When orthorhombic ZrFeRbS₃ (Cmcm) is calculated with r2SCAN with spin–orbit coupling, the orbital moments (spins along c, Fe) is 0.080 μB and the orbital moments (spins along c, Zr) is -0.008 μB.